Simulation summary

- TaO2 (P-3m1): rev-vdW-DF2 lowest optical phonon at the zone centre (negative if imaginary) 325.0 cm⁻¹
- PtCo<sub>3</sub> (#139): DFT-PBEsol transverse speed of sound in a polycrystal 2.912 km/s, elastic Debye temperature 426.2 K